First-principles data

At the DFT-r2SCAN level, NaLuO2 [C2] shows a magnetization M of 0.00 μB per atom.
At the r²SCAN+U+rVV10 level, GaV3O6 [P1] shows a magnetization M of 0.00 μB per atom.
At the DFT-r2SCAN level, the potassium lithium oxide KLiO [P63/mmc] shows a magnetization M of 0.00 μB per atom.
According to DFT-r2SCAN, BaNiC2 [P4/mmm] has a magnetization M of 0.00 μB per atom.
According to r²SCAN+rVV10, the sodium aluminum sulfide NaAlS2 [C2/c] has a magnetization M of 0.00 μB per atom.
According to DFT-r2SCAN, RbLi(NO3)2 [Cm] has a magnetization M of 0.00 μB per atom.
At the PBE0 level, the cesium tungsten fluoride CsWF7 [R3m] shows a magnetization M of 0.00 μB per atom.
At the r²SCAN+rVV10 level, the yttrium copper sulfide YCuS2 [P212121] shows a magnetization M of 0.00 μB per atom.